DFT results

[r2SCAN meta-GGA] LiBO2 (space group No. 33), metal: Li: reduction potential vs. Li = 1.08 V, specific capacity for the first step of reduction by lithium = 507 mAh/g, anodic limit vs. Li = 3.68 V, Q_ox (first step, Li extraction) = 308 mAh/g